| Compound | Symmetry | Case | Method | Remark | Defect formation energy at mid-gap [eV] |
|---|---|---|---|---|---|
| Y$_{2}$Hf$_{2}$O$_{5}$Se$_{2}$ | I4/mmm | hydrogen at an interstitial site, in the growth that favours it most | r²SCAN with HSE06 band edges | - | 1.41 |
| Ga$_{7}$AlSb$_{8}$ | F$\bar{4}$3m | gallium vacancy, site 4a at 0 0 0, in the growth that favours it most | r²SCAN+rVV10 with HSE06 band edges | - | 1.53 |
| MgHg$_{2}$CdTe$_{4}$ | I$\bar{4}$2m | tellurium vacancy, in the growth that favours it most | r²SCAN+rVV10 with HSE06 band edges | - | 1.71 |
| BaLa$_{2}$ZnS$_{5}$ | I4/mcm | lanthanum-on-zinc antisite, in the growth that favours it most | r²SCAN with HSE06 band edges | - | 2.30 |
| PbSnTe$_{2}$ | R$\bar{3}$m | lead vacancy, in the growth that favours it most | r²SCAN+rVV10 with HSE06 band edges | - | -0.39 |
| Ga$_{5}$As$_{3}$Se$_{3}$ | Pmm2 | gallium vacancy, site 1a at 0 0 0, in the growth that favours it most | r²SCAN+rVV10 with HSE06 band edges | further charges may be stable | 1.78 |
| Ag$_{2}$BeSiS$_{4}$ | I$\bar{4}$ | silicon-on-sulfur antisite, in the growth that favours it most | r²SCAN with HSE06 band edges | further charges may be stable | 4.23 |
| Sr$_{3}$Ge$_{2}$B$_{6}$O$_{16}$ | P$\bar{1}$ | oxygen vacancy, site 2i at 0.33 0.93 0.2, in the growth that favours it most | r²SCAN with HSE06 band edges | further charges may be stable | 2.43 |